Computed values

Al2Si4O10(O2) (space group P-1, No. 2), holes by r²SCAN with spin–orbit coupling (remark: The holes are so heavy that they may hop rather than move in bands, which the calculation assumes) -> Seebeck coefficient at 300 K (doping 1e+18 per cm³) 780 μV/K, Seebeck coefficient at 300 K (doping 1e+19 per cm³) 581 μV/K, Seebeck coefficient at 300 K (doping 1e+20 per cm³) 382 μV/K, Seebeck coefficient at 300 K (doping 1e+21 per cm³) 175 μV/K
rhombohedral BaTiO3(11-20) with a trigonal Si3N4(10-10) overlayer by r²SCAN+rVV10 -> work of separation 2.77 J/m², shortest distance across 1.68 Å, interface dipole 3.52 eV
CaNiGe (space group P4/nmm, No. 129) by DFT (r2SCAN) -> resistivity at 300 K (a) 28 μΩ cm, resistivity at 300 K (c) 68 μΩ cm
Ti2NiAl8 (space group P4/mmm, No. 123) by HSEsol -> density of states within about 0.4 eV of the Fermi level 0.361 states/eV per atom